According to r2SCAN+rVV10, YMg(110) (Pm3̄m)/HfRu(110) (Pm3̄m) has a work of separation of 3.07 J m-2, a shortest interatomic distance across the interface of 2.82 angstrom and a ΔΦ (YMg relative to HfRu) of -0.70 eV.
According to r2SCAN+rVV10, PbSe(100) (Fm3̄m)/AlN(101̄0) (P6₃mc) has a work of separation of 0.89 J m-2, a shortest interatomic distance across the interface of 2.43 angstrom and an interface dipole potential step ΔV of -0.20 eV.